Simulation summary

r2SCAN predicts that V6CN2 (P4_2/mnm) has a states at the Fermi level of 0.91 per eV per atom. r²SCAN+rVV10 gives Pu2Cl8F (P-1) an electrons per atom (filled shells, F 2p) of 5.5 and a band centre from the valence band top (filled shells, F 2p) of -4.14 eV. r²SCAN with HSE06 band edges gives W replacing In in IGZO (R3m) (remark: further charges may be stable) a unpaired electrons (charge +3) of 0.00, a unpaired electrons (charge +2) of 1 and a unpaired electrons (charge +1) of 2. r2SCAN predicts that Ni2PdPt2 (C2/m) has a magnetisation of 0.50 T and a spin polarisation at Fermi level of -67 %. HSE06 gives H at an interstitial site in SrLaAsSe (R3m) a transition level above valence band (+1/-1) of 1.21 eV and a transition level below conduction band (+1/-1) of 0.15 eV. r2SCAN gives Ca2Pt3Zn (R-3m) a highest phonon energy of 31 meV. r²SCAN+U gives Na10Mn2O9 (P-1) a site moments (Mn) of 2.38 μB. r2SCAN gives a neutral vacant O site in Zn4B6O13 (I-43m) (under O-rich growth conditions, 2a site at x = 0, y = 0, z = 0) a unrelaxed formation energy of 4.79 eV and a change of net moment of 0.0 μB. r2SCAN gives Sc2Hf4In3N3 (C2/c) a plasma frequency of 3.43 eV, a rms Fermi velocity of 5.50 ×10⁵ m/s, a resistivity times mean free path of 24.1 ×10⁻¹⁶ Ω m², a lowest plasma frequency of 2.12 eV, a highest plasma frequency of 3.93 eV and a resistivity times mean free path along best axis of 18.7 ×10⁻¹⁶ Ω m². r²SCAN+rVV10 gives the SiC(110) (F-43m)/NaHF2(11-20) (R-3m) interface a work of separation of 2.61 J/m², a shortest distance across of 1.09 Å and an interface dipole of 2.52 eV. r2SCAN predicts that CdHgSSe (Pmm2) (remark: doubtful: it includes the strain energy of another functional's geometry) has an energy of formation of -0.51 eV/atom. r2SCAN predicts that interstitial C in amorphous TiO2 (mean over sites) (remark: the same calculation in HSE06 failed its lab check; a learned potential made the glass) has a transition level above valence band (+4/+2) of 2.42 eV and a transition level above valence band (+2/0) of 2.79 eV. r2SCAN predicts that MgPtAuZn (I-4m2) has a resistivity times mean free path along worst axis of 10.6 ×10⁻¹⁶ Ω m². r2SCAN gives BaCa2In6O12 (P-6) an energy above hull of 0.0 meV/atom, a cohesive energy of 4.84 eV/atom and a density of 6.60 g/cm³. r2SCAN predicts that IrAuZn2 (I4/mmm) has a mean Bader basin volume (Ir) of 18.9 Å³, a mean Bader basin volume (Au) of 18.0 Å³ and a mean Bader basin volume (Zn) of 10.4 Å³. LC-ωPBE predicts that AuP2 (P21/c) has a calculated smallest direct gap of 4.626 eV. r2SCAN predicts that WCrSi4 (P4/mmm) has a bulk modulus of 222 GPa. r2SCAN gives benitoite-type BaSnSi3O9 a strongest Raman line of 526 cm-1, a strongest Raman line percent of area of 27, a strongest Raman line efficiency of 27 ×10⁻⁹ per cm per sr, a total Raman efficiency of 100 ×10⁻⁹ per cm per sr and a mean electronic permittivity of 2.75. r²SCAN+rVV10 gives K3GdI3Br3 (R3) (remark: the magnetic order is undecided) a net moment of 0.70 μB/atom. r2SCAN gives the (211) facet of Na4Pd7Ga6 (Im-3m) a work function of 3.35 eV. r2SCAN predicts that Sr2Ni2Ge (C2/c) has a states at the Fermi level of 0.62 per eV per atom. r²SCAN+rVV10 with HSE06 band edges predicts that the AgInS2(110) (I-42d)/AgGaSe2(110) (I-42d) heterojunction, lattice match 3 (remark: this method missed its lab check) has a valence offset (film less substrate) of -0.45 eV and a conduction offset (film less substrate) of -0.39 eV. HISS gives Au2In3Sb (P-4m2) a density of states within about 0.2 eV of the Fermi level of 0.291 states/eV per atom. HSE06 gives the Si self-interstitial in GeSiS3 (P2_1/c) a transition level above valence band (+4/+3) of 0.02 eV, a transition level below conduction band (+4/+3) of 2.88 eV, a transition level above valence band (+3/+2) of 0.06 eV, a transition level below conduction band (+3/+2) of 2.84 eV, a transition level above valence band (+2/0) of 1.19 eV and a transition level below conduction band (+2/0) of 1.71 eV. r2SCAN predicts that HfZrSb (Pnma) has a mean interband ε2 from 800 to 2500 nm of 33. LDA gives ordered AlP0.8As0.2 (I-4) (at p = 1.5 GPa) a volume of 20.3 Å³/atom. r2SCAN gives NbNiAl (Amm2) an energy of formation of -0.47 eV/atom. r²SCAN+rVV10 shifted to the HSE06 gap gives Rb2As2Se3S (P1) a calculated onset above band gap of 0.27 eV, an onset of direct absorption at 10 per μm of 2.72 eV, a direct absorption at 589 nm of 0.00 per μm and an efficiency of an ideal solar cell 0.5 μm thick by direct absorption of 10.6 %. PBEsol predicts that Sb replacing Hf in a sheet of HfZr2S6 (1-in-4 replacement) (remark: doubtful: the k-mesh, or the interpolation on it, may be too coarse) has a net spin moment of the cell of 0.495 μB and a largest spin moment on one atom of 0.054 μB. N12 gives K2TaNbO6 (Imm2) (-2% biaxial strain in the (010) plane) (remark: doubtful: the cell's symmetry or starting geometry may have kept it from a lower structure) a calculated smallest direct gap of 1.856 eV. r2SCAN predicts that Ca2In3Sn3 (Pmmm) has a colour CIELAB (L*) of 91, a colour CIELAB (a*) of 1, a colour CIELAB (b*) of 1 and a colour CIELAB (C*) of 1. r²SCAN+rVV10 predicts that CsZr2I9 (P2/c) has a density of 4.84 g/cm³, an energy above competing phases of 3 meV/atom and a cohesive energy of 3.36 eV/atom.